With r2SCAN+rVV10, we obtain for K₂Sc₂Se₃S (R3m, rhombohedral) a static permittivity behind the polarons of 13.1.